Calculated properties

We ran rSCAN on Ni₃OsAl₄ (No. 229) and found that its ΔEf is -0.65 eV per atom.
We ran r2SCAN+rVV10 on Mn₄F₁₅ (No. 5) and found that its ΔEf is -2.62 eV per atom.
We ran r2SCAN+rVV10 on Rb₂LuInF₆ (No. 225) and found that its ΔEf is -3.26 eV per atom.
When BeTiO₃ (No. 63) is calculated with HSE06, the ΔEf is -2.87 eV per atom.
When ZnSc₂Se₄ (No. 62) is calculated with r2SCAN, the ΔEf is -1.61 eV per atom.
We ran r2SCAN on GeIBr (No. 62) and found that its ΔEf is -0.42 eV per atom.
We ran r2SCAN on NiMo (Pm-3m) and found that its ΔEf is 0.35 eV per atom.
When YZrS₂ (No. 166) is calculated with r2SCAN, the ΔEf is -1.91 eV per atom.
When HfS (No. 194) is calculated with r2SCAN, the ΔEf is -1.39 eV per atom.
When RbAsTe2 (R-3m) is calculated with r2SCAN, the ΔEf is -0.45 eV per atom.
We ran r2SCAN+rVV10 on ThIrBr (No. 164) and found that its ΔEf is -1.32 eV per atom.
We ran r2SCAN+rVV10 on Ba₂B₂O₅ (No. 2) and found that its ΔEf is -3.01 eV per atom.
When NaCu2TaSe4 (P-42m) is calculated with r2SCAN+rVV10, the ΔEf is -0.70 eV per atom.
When LaLuSe₃ (No. 63) is calculated with r2SCAN, the ΔEf is -2.24 eV per atom.
We ran PET-OMat-S (machine-learned potential) on K₂PtH₆ (No. 225) and found that its ΔEf is -0.43 eV per atom.
When ZrCuGe2 (P4/nmm) is calculated with r2SCAN+rVV10, the ΔEf is -0.54 eV per atom.
When GaPH₂Br₂ (No. 20) is calculated with r2SCAN, the ΔEf is -0.54 eV per atom.
We ran r2SCAN+rVV10 on LiLaGeS₄ (No. 40) and found that its ΔEf is -1.48 eV per atom.
We ran r2SCAN on Hf₃Co₃Ga₃H₂ (No. 189) and found that its ΔEf is -0.49 eV per atom.
When Ta2Be (I4/mcm) is calculated with MACE-MPA-0 (machine-learned potential), the ΔEf is -0.19 eV per atom.
When Ni₂CuSn (No. 156) is calculated with PET-OMat-S (machine-learned potential), the ΔEf is -0.11 eV per atom.
When Ni₅Ga₃ (No. 55) (no spin) is calculated with r2SCAN, the ΔEf is -0.36 eV per atom.
When Cs₂MnAuAs (No. 129) is calculated with r2SCAN+rVV10, the ΔEf is -0.46 eV per atom.
We ran r2SCAN+D4 on (HF)₃(NF₃) (No. 146) and found that its ΔEf is -1.19 eV per atom.
When HgW₂AsS₃ (No. 187) is calculated with r2SCAN, the ΔEf is -0.53 eV per atom.
When La₂SnS₅ (No. 55) is calculated with r2SCAN+rVV10, the ΔEf is -1.82 eV per atom.
We ran r2SCAN on CrNiB (No. 62) (no spin) and found that its ΔEf is -0.20 eV per atom.
When BaCeF₆ (No. 148) is calculated with r2SCAN, the ΔEf is -4.06 eV per atom.
When Mg₂ScAlSe₅ (No. 156) is calculated with r2SCAN+rVV10, the ΔEf is -1.47 eV per atom.
When WReAl (No. 99) is calculated with r2SCAN, the ΔEf is -0.17 eV per atom.
When LuRh₃H₄ (No. 221) is calculated with r2SCAN, the ΔEf is -0.34 eV per atom.
When MnIr₂Al₄ (No. 166) is calculated with r2SCAN, the ΔEf is -0.85 eV per atom.